Computed values

orthorhombic GeNi2Sc2 in Immm by DFT-r2SCAN → conventional cell volume (Z = 2) 156.4 Å³
Ti2TaVN2 in P4mm by DFT-r2SCAN → cell volume V 71.63 Å³, number of atoms in the cell 6
tetragonal BaF4Pb in P4/mmm by SG4 → unit cell volume 109.7 Å³, number of atoms in the cell 6, volume per atom 18.29 Å³
orthorhombic AsInO4 in Pnma by DFT-r2SCAN → unit cell volume (24 atoms) 321.1 Å³
Ta3Al3C5 in Cm by DFT-PBEsol → cell volume (22 atoms) 246.7 Å³, volume per atom 11.21 Å³
orthorhombic C2HfN4 in Pnnm by r2SCAN+rVV10 → cell volume 205.5 Å³, number of atoms in the cell 14
CGe12Si3 in P3m1 by BEEF-vdW → unit cell volume 351.6 Å³, number of formula units Z 1
tetragonal GeO2 in I41/amd by DFT-PBEsol → cell volume 126.2 Å³, number of atoms in the cell 12
rhombohedral F6RbTa in R-3 by DFT-HSE06 → unit cell volume (hexagonal axes, 24 atoms) 430.8 Å³, volume per atom 17.95 Å³
monoclinic Ga8P7Sb in Cm by PET-OMat-S (machine-learned potential) → volume of the unit cell 701.1 Å³, number of formula units Z 2, volume per atom 21.91 Å³
cubic MgPdPtSb in F-43m by r2SCAN+rVV10 → unit cell volume 271.5 Å³, number of atoms in the cell 16
tetragonal Cs2Cu2Te4Zr in P42/mcm by DFT-PBE → unit cell volume (Z = 2) 627.7 Å³
chalcopyrite AgAlTe2 by optB88-vdW → cell volume V (Z = 4) 508.7 Å³, volume per atom 31.79 Å³
LiSe in P63/mmc by DFT-PBEsol → unit cell volume (8 atoms) 149.8 Å³, volume per atom 18.73 Å³
orthorhombic Cd2MgSeTe2 in Imm2 by PET-OMat-S (machine-learned potential) → unit-cell volume (Z = 2) 398.5 Å³
orthorhombic O5TiW in Pmn21 by PET-MAD-S 1.6 (machine-learned potential) → volume of the unit cell 183.2 Å³, number of atoms in the cell 14